First-principles data

PBEsol predicts that AlBN$_2$ (#156) has a total (electronic + ionic) dielectric constant of 10.3.